DFT results

r²SCAN predicts that the K3SrNb4O12 (411) surface (Im-3m, cubic) has a surface energy of 1.07 J/m^2. r²SCAN+rVV10 predicts that Ba3BAsS7 (Pnma) has a Ba RMS displacement per axis at 298 K of 0.120 Å, a B RMS displacement per axis at 298 K of 0.111 Å, an As RMS displacement per axis at 298 K of 0.102 Å and a S RMS displacement per axis at 298 K of 0.131 Å. HSE06 predicts that SbTe4 glass (remark: a learned potential made the glass) has a calculated energy gap excluding band tails of 1.023 eV. TASK gives Li3RhO4 (Cmmm, orthorhombic) a calculated E_gap of 0.86 eV. vdW-DF2 gives a neutral O vacancy (next to 2 Nb) in Ba3MnNb2O9 (P-3m1) (30-atom cell) (remark: doubtful: the moment doesn't fit the electron count, so bands are partly filled on this k-mesh) a M_tot per cell of 8.884 Bohr magnetons and a largest atomic spin magnetic moment of 4.267 Bohr magnetons. r²SCAN+rVV10 gives Tl5I2Br3 (C2/m) a shear modulus of elasticity of 5.2 GPa, an elastic modulus (E) of 14.2 GPa, a Poisson coefficient of 0.37, a calculated density of 6.57 g/cm^3, a K of 17.8 GPa and a universal anisotropy index A^U of 4.7. r²SCAN+rVV10 gives NbVCTe2 (P3m1, trigonal) a mean atomic volume of 18.6 Å³ per atom. HSE06 + SOC gives hole carriers in ordered Mg0.5Zn0.5Te (P3m1, trigonal) a highest power factor normalised by the relaxation time at 300 K of 5.6 ×10¹⁰ W/(m K² s), a highest power factor normalised by the relaxation time at 600 K of 16 ×10¹⁰ W/(m K² s) and a highest power factor normalised by the relaxation time at 900 K of 28 ×10¹⁰ W/(m K² s).